{"formula": "Nb₂PtAu₂", "sg": "Immm, no. 71", "xc": "r²SCAN", "interband ε2 (0.5 eV)": 61, "interband ε2 (0.75 eV)": 47, "interband ε2 (1 eV)": 41, "interband ε2 (1.25 eV)": 40, "interband ε2 (1.5 eV)": 32, "interband ε2 (2 eV)": 24}
{"formula": "ZrSiO4", "sg": "I41/amd", "case": "P on Si's site next to a vacancy of Si", "xc": "r²SCAN", "remark": "P_Si–v_Si can rearrange into a lower defect", "metastable transition level above valence band (0/-1) [eV]": 1.86, "metastable transition level above valence band (-1/-2) [eV]": 1.59, "metastable transition level above valence band (-2/-3) [eV]": 1.71}
{"formula": "Ti₃ZnAl₂", "sg": "Cmmm, no. 65", "xc": "r²SCAN", "volume [Å³/atom]": 16.0}
{"formula": "Ga₂SbAs₃", "sg": "P3m1, no. 156", "xc": "r2SCAN+rVV10", "energy above competing phases [meV/atom]": 78, "cohesive energy [eV/atom]": 3.23, "states at Fermi level [per eV per atom]": 0.17}
{"formula": "SrAl₄O₇", "sg": "C2/c, no. 15", "case": "C substituting for O, Wyckoff site 8f, x = 0.19, y = 0.45, z = 0.1, optimal growth conditions for forming this defect", "xc": "r2SCAN with HSE06 band edges", "formation energy with Fermi level at valence band top (charge +4) [eV]": -2.76, "formation energy with Fermi level at valence band top (charge +3) [eV]": -1.60, "formation energy with Fermi level at valence band top (charge +2) [eV]": -0.36, "formation energy with Fermi level at valence band top (charge +1) [eV]": 1.97, "formation energy with Fermi level at valence band top (charge -1) [eV]": 6.78, "formation energy with Fermi level at valence band top (charge -2) [eV]": 11.22}
{"formula": "Au4Zr2Se3S3", "sg": "Cm", "xc": "HSE06", "calculated smallest direct gap [eV]": 1.331}
{"formula": "PbCeAg₂Cl₈", "sg": "P2/m, no. 10", "xc": "r2SCAN+rVV10", "energy above hull [meV/atom]": 53, "cohesive energy [eV/atom]": 3.52, "density [g/cm³]": 4.28, "formation energy with spin-orbit coupling [eV/atom]": -1.476}
{"formula": "MgSnSb₂", "sg": "I4̄2d, no. 122", "case": "Fe substituting for Sn", "xc": "r2SCAN+rVV10 with HSE06 band edges", "unpaired electrons (charge 0)": 4, "unpaired electrons (charge -1)": 5, "unpaired electrons (charge -2)": 4}
{"formula": "CaN", "sg": "C2/m, no. 12", "case": "at 600 kelvin", "xc": "r²SCAN", "lattice thermal conductivity [W/(m K)]": 3.3, "isotopically pure lattice thermal conductivity [W/(m K)]": 3.3, "lattice thermal conductivity in 100 nm grains [W/(m K)]": 2.8, "lattice thermal diffusivity [mm²/s]": 1.5, "isochoric heat capacity [MJ/(m³ K)]": 2.21}
{"formula": "YAu₂Zn₉", "sg": "I4₁/amd, no. 141", "xc": "r²SCAN", "energy of formation [eV/atom]": -0.31}
{"formula": "CeRuS₃", "sg": "Pnma, no. 62", "xc": "r²SCAN", "volume [Å³/atom]": 18.6}
{"formula": "zinc-blende ZnTe(110)/rhombohedral KNdTe₂(101̄1) interface", "xc": "r2SCAN+rVV10", "work of separation [J/m²]": 0.198, "shortest distance across [Å]": 2.73, "interface dipole [eV]": 0.903}
{"formula": "Y₂H₄S", "sg": "R3̄m, no. 166", "xc": "r2SCAN shifted to the HSE06 gap", "refractive index at 589 nm (across c)": 3.17, "refractive index at 589 nm (along c)": 2.60}
{"formula": "PtAg₆Au₅", "sg": "C2/m, no. 12", "xc": "r²SCAN", "resistivity times mean free path along worst axis [×10⁻¹⁶ Ω m²]": 13.0}
{"formula": "Cr₃Pt₅", "sg": "P4/mmm, no. 123", "xc": "PBEsol", "remark": "doubtful: it relaxed to a cell whose proportions differ from the given one's by over 8%", "net moment [μB/atom]": 0.08}
{"formula": "Zn3WN4", "sg": "Pmn21", "xc": "r²SCAN", "largest Pockels coefficient [pm/V]": 1.83, "largest n3r [pm/V]": 31.1, "largest n3r over the permittivity along the field [pm/V]": 2.33}
{"formula": "alpha-NiMoO₄", "experiment": "formation enthalpy = -251.3 kcal/mol (298 K)", "xc": "r2SCAN+U", "energy of formation [eV/atom]": -1.74}
{"formula": "Ni(001)/ScPO₄(100)", "xc": "r2SCAN+rVV10", "spacing [Å]": 1.73}
{"formula": "LiNi₈Si₂", "sg": "Immm, no. 71", "case": "double counting: fixed, bands: pbesol, kelvin: 600", "xc": "PBEsol+DMFT at 600 K with a fixed double counting", "magnetic ions' share of the states at the poorer edge of the gap by DMFT, taken as 0 if there is no gap or a wide band sets it [%]": 0.00}
{"formula": "SiTeO₅", "sg": "P3̄c1, no. 165", "xc": "r2SCAN+rVV10", "density [g/cm³]": 4.35, "energy above competing phases [meV/atom]": 22, "cohesive energy [eV/atom]": 4.95}
{"formula": "TlBaIO₆", "sg": "P3̄1c, no. 163", "xc": "r²SCAN", "mean electron mass [m_e]": 0.50}
{"formula": "rock-salt YBi", "sg": "Fm3̄m, no. 225", "xc": "r2SCAN+rVV10", "density [g/cm³]": 7.94, "cohesive energy [eV/atom]": 4.59, "states at Fermi level [per eV per atom]": 0.115}
{"formula": "C₄H₈N₁₀O₆", "sg": "P1̄, no. 2", "xc": "r2SCAN+rVV10", "nearest neighbours (H–N) [Å]": 1.02, "nearest neighbours (O–N) [Å]": 1.22, "nearest neighbours (C–N) [Å]": 1.31, "nearest neighbours (N–N) [Å]": 1.32}
{"formula": "C₁₄H₁₀Li₂O₆", "sg": "P2₁/c, no. 14", "case": "(0 0 1) face, terminated by H over H, H and O, from the bulk band edges", "xc": "HSE06", "surface ionization energy [eV]": 5.00}
{"formula": "MgCdSn₂P₄", "sg": "I4̄, no. 82", "xc": "r2SCAN+rVV10 and r2SCAN", "strongest Raman line [cm-1]": 299, "strongest Raman line percent of area": 46, "strongest Raman line efficiency [×10⁻⁹ per cm per sr]": 3100, "total Raman efficiency [×10⁻⁹ per cm per sr]": 6800, "mean electronic permittivity": 9.16}
{"formula": "Sc₆MnGa₅", "sg": "Immm, no. 71", "xc": "SevenNet-l3i5 (machine-learned potential)", "lowest optical phonon at the zone centre (negative if imaginary) [cm⁻¹]": -33.51}
{"formula": "MgNi₆Al₃", "sg": "P2₁/m, no. 11", "xc": "r²SCAN", "nearest neighbours (Ni–Al) [Å]": 2.40, "nearest neighbours (Ni–Ni) [Å]": 2.43, "nearest neighbours (Mg–Ni) [Å]": 2.54}
{"formula": "chalcopyrite AgAlSe₂", "case": "at 300 kelvin", "xc": "r²SCAN", "lattice thermal conductivity [W/(m K)]": 0.85, "isotopically pure lattice thermal conductivity [W/(m K)]": 0.85, "lattice thermal conductivity in 100 nm grains [W/(m K)]": 0.67, "lattice thermal diffusivity [mm²/s]": 0.54, "isochoric heat capacity [MJ/(m³ K)]": 1.56, "heat capacity weighted anharmonic linewidth percent of frequency": 4.4}
{"formula": "Ba2CaGa2As4", "sg": "C2/m", "xc": "r2SCAN + SOC", "remark": "The undoped crystal's own electrons and holes change the coefficient by 10 μV/K or more up to 10¹⁸ per cm³ at 300 K, up to 10²⁰ at 600 K and up to 10²⁰ at 900 K, and the second set's often at heavier doping and lower temperature too. Those values, of which some even have their sign reversed, hang on the gap, and on giving electrons and holes the same relaxation time. r2SCAN usually makes a gap too narrow. HSE06 gives these bands a gap of 0.52 eV", "undoped Seebeck coefficient (300 K) [μV/K]": -186, "undoped Seebeck coefficient (600 K) [μV/K]": -109, "undoped Seebeck coefficient (900 K) [μV/K]": -86}
{"formula": "CaLa₃Sn₂", "sg": "Ibam, no. 72", "xc": "r²SCAN", "shear modulus [GPa]": 26.5, "Young's modulus [GPa]": 66.4, "Poisson ratio": 0.25, "density [g/cm³]": 5.65, "hydrostatic bulk modulus [GPa]": 44.3, "universal anisotropy index": 0.40}
{"formula": "NbCrIr₆", "sg": "P6̄m2, no. 187", "xc": "r²SCAN", "states at Fermi level with spin-orbit coupling [per eV per atom]": 0.60, "cohesive energy with spin-orbit coupling [eV/atom]": 6.43}
{"formula": "SrPdAl₄", "sg": "Cmcm, no. 63", "xc": "r²SCAN", "interband ε2 (3 eV)": 12, "interband ε2 (5 eV)": 5.1}